Computed values

barium lanthanum silver silicide (BaLaAgSi<sub>3</sub>) (space group Fmmm) by r2SCAN => La quadrupolar coupling constant C<sub>Q</sub> (absolute value) 7.13 MHz, highest La NQR frequency 1.53 MHz, principal component of the electric field gradient at the silver site 16.2 ×10²¹ V/m², η of the EFG at Ag 0.12